monoclinic MnBiSe3 (P21/m), temp. 300 K | r2SCAN+rVV10 | median mean free path of heat-carrying phonons: 4.8 nm | median group speed of heat-conducting phonon modes: 1.4 km s⁻¹ | thermal-conductivity-weighted median phonon lifetime: 3.4 ps
alpha-VO(TeO3) (P21/c), at 300 K | r2SCAN+U | median mean free path of heat-carrying phonons: 65 nm | median group speed of heat-conducting phonon modes: 2.7 km s⁻¹ | thermal-conductivity-weighted median phonon lifetime: 21 ps
monoclinic ordered ZnSiAs0.5P1.5 (C2), temp. 600 K | r2SCAN | median mean free path of heat-carrying phonons: 190 nm | median group speed of heat-conducting phonon modes: 3.5 km s⁻¹ | thermal-conductivity-weighted median phonon lifetime: 48 ps
tetragonal VCr2O5 (I41/amd), temp. 300 K | r2SCAN+U | median mean free path of heat-carrying phonons: 36 nm | median group speed of heat-conducting phonon modes: 3.9 km s⁻¹ | thermal-conductivity-weighted median phonon lifetime: 8.6 ps
orthorhombic Ag2O3 (Fdd2), temp. 300 K | r2SCAN | median mean free path of heat-carrying phonons: 84 nm | median group speed of heat-conducting phonon modes: 2.5 km s⁻¹ | thermal-conductivity-weighted median phonon lifetime: 33 ps
brownmillerite-type GaMnCa2O5 (Pnma), temp. 300 K | r2SCAN+U | median mean free path of heat-carrying phonons: 21 nm | median group speed of heat-conducting phonon modes: 3.4 km s⁻¹ | thermal-conductivity-weighted median phonon lifetime: 5.7 ps
Ba2CaTeO6 (Fm-3m), at 300 K | r2SCAN | median mean free path of heat-carrying phonons: 8.8 nm | median group speed of heat-conducting phonon modes: 2.9 km s⁻¹ | thermal-conductivity-weighted median phonon lifetime: 3.5 ps
rhombohedral RhScCa3O6 (R-3c), temp. 600 K | r2SCAN | median mean free path of heat-carrying phonons: 5.6 nm | median group speed of heat-conducting phonon modes: 3.6 km s⁻¹ | thermal-conductivity-weighted median phonon lifetime: 1.4 ps
θ-Al2O3, temp. 600 K | r2SCAN | median mean free path of heat-carrying phonons: 16 nm | median group speed of heat-conducting phonon modes: 5.2 km s⁻¹ | thermal-conductivity-weighted median phonon lifetime: 2.9 ps
trigonal Ga2NiS4 (P-3m1), temp. 600 K | r2SCAN+rVV10 | median mean free path of heat-carrying phonons: 34 nm | median group speed of heat-conducting phonon modes: 2.8 km s⁻¹ | thermal-conductivity-weighted median phonon lifetime: 11 ps
monoclinic SrBa5S6 (C2/m), temp. 300 K | r2SCAN+rVV10 | median mean free path of heat-carrying phonons: 88 nm | median group speed of heat-conducting phonon modes: 2.1 km s⁻¹ | thermal-conductivity-weighted median phonon lifetime: 35 ps
trigonal Ga2Mg2Se5 (P-3m1), temp. 600 K | r2SCAN+rVV10 | median mean free path of heat-carrying phonons: 14 nm | median group speed of heat-conducting phonon modes: 2.1 km s⁻¹ | thermal-conductivity-weighted median phonon lifetime: 7.0 ps
orthorhombic Ba3B2N4 (P212121), temp. 300 K | r2SCAN | median mean free path of heat-carrying phonons: 12 nm | median group speed of heat-conducting phonon modes: 1.7 km s⁻¹ | thermal-conductivity-weighted median phonon lifetime: 6.5 ps
hexagonal AgLa3SiS7 (P63), temp. 600 K | r2SCAN | median mean free path of heat-carrying phonons: 15 nm | median group speed of heat-conducting phonon modes: 2.3 km s⁻¹ | thermal-conductivity-weighted median phonon lifetime: 7.3 ps
cubic SnNiTh (F-43m), temp. 600 K | r2SCAN | median mean free path of heat-carrying phonons: 13 nm | median group speed of heat-conducting phonon modes: 2.5 km s⁻¹ | thermal-conductivity-weighted median phonon lifetime: 5.4 ps
NbNiIn (F-43m), at 600 K | r2SCAN | median mean free path of heat-carrying phonons: 26 nm | median group speed of heat-conducting phonon modes: 2.9 km s⁻¹ | thermal-conductivity-weighted median phonon lifetime: 6.5 ps
orthorhombic Y2CaO4 (Cmcm), temp. 300 K | r2SCAN | median mean free path of heat-carrying phonons: 8.6 nm | median group speed of heat-conducting phonon modes: 3.4 km s⁻¹ | thermal-conductivity-weighted median phonon lifetime: 2.6 ps
γ′-AlNi3 (Pm-3m), temp. 600 K | r2SCAN | median mean free path of heat-carrying phonons: 10 nm | median group speed of heat-conducting phonon modes: 3.3 km s⁻¹ | thermal-conductivity-weighted median phonon lifetime: 2.7 ps
InSiO3 (P-31m), at 300 K | r2SCAN | median mean free path of heat-carrying phonons: 300 nm | median group speed of heat-conducting phonon modes: 3.7 km s⁻¹ | thermal-conductivity-weighted median phonon lifetime: 59 ps
rhombohedral Cr8FeZn3S16 (R3m), temp. 300 K | r2SCAN | median mean free path of heat-carrying phonons: 170 nm | median group speed of heat-conducting phonon modes: 3.2 km s⁻¹ | thermal-conductivity-weighted median phonon lifetime: 37 ps
orthorhombic Co3Rb2S4 (Ibam), temp. 300 K | r2SCAN | median mean free path of heat-carrying phonons: 16 nm | median group speed of heat-conducting phonon modes: 1.9 km s⁻¹ | thermal-conductivity-weighted median phonon lifetime: 7.9 ps
monoclinic CrPSe4 (C2/m), temp. 600 K | r2SCAN+rVV10 | median mean free path of heat-carrying phonons: 33 nm | median group speed of heat-conducting phonon modes: 2.0 km s⁻¹ | thermal-conductivity-weighted median phonon lifetime: 15 ps
cubic ordered Ga0.75Al0.25P (P-43m), temp. 300 K | r2SCAN | median mean free path of heat-carrying phonons: 840 nm | median group speed of heat-conducting phonon modes: 3.4 km s⁻¹ | thermal-conductivity-weighted median phonon lifetime: 250 ps
rhombohedral Al2MgSe2S2 (R-3m), temp. 600 K | r2SCAN+rVV10 | median mean free path of heat-carrying phonons: 27 nm | median group speed of heat-conducting phonon modes: 2.7 km s⁻¹ | thermal-conductivity-weighted median phonon lifetime: 8.9 ps